When Pd1 Se3 Si1 [C2/m] is calculated with r2SCAN+rVV10, the total magnetic moment per formula unit is 0.00 μB.
When Ge4 K1 La1 [P-3m1] is calculated with r2SCAN meta-GGA, the total magnetic moment per formula unit is 0.00 μB.
When Cl3 Cr1 [R-3c] is calculated with DFT (PBEsol), the total magnetic moment per formula unit is 0.00 μB.
We ran r2SCAN+rVV10 on Al1 O4 Ta1 [P3121] and found that its total magnetic moment per formula unit is 0.00 μB.
When rutile VO2 is calculated with r2SCAN+D3(BJ), the total magnetic moment per formula unit is 1.00 μB.
When LuMoC2 [Pnma] is calculated with r2SCAN meta-GGA, the total magnetic moment per formula unit is 0.00 μB.
When Y4Pt2N [Fd-3m] is calculated with DFT (PBEsol), the total magnetic moment per formula unit is 0.00 μB.
When Al1 Gd2 Ge6 [C2/m] is calculated with r2SCAN meta-GGA, the total magnetic moment per formula unit is 0.00 μB.
We ran r2SCAN+U on Ba1 Hf1 O4 [P42/mmc] and found that its total magnetic moment per formula unit is 0.00 μB.
When Na2CO3 [C2/m] is calculated with r2SCAN meta-GGA, the total magnetic moment per formula unit is 0.00 μB.
When Am1 Cr1 Eu1 O6 Sn1 [F-43m] is calculated with r2SCAN+U, the total magnetic moment per formula unit is 10.0 μB.
When Br2 Cl2 Se6 [P-1] is calculated with r2SCAN+rVV10, the total magnetic moment per formula unit is 0.00 μB.
When C1 La1 Mo2 Si2 [P4/mmm] is calculated with r2SCAN meta-GGA, the total magnetic moment per formula unit is 0.00 μB.
We ran r2SCAN+rVV10 on Bi6 Cs2 Pb5 Ti9 [R3m] (remark: the magnetic order is undecided) and found that its total magnetic moment per formula unit is 0.07 μB.
When In1 K1 Se2 [I-42d] is calculated with r2SCAN+rVV10, the total magnetic moment per formula unit is 0.00 μB.
When Co1 Cu1 F4 [Immm] is calculated with DFT-LDA, the total magnetic moment per formula unit is 0.27 μB.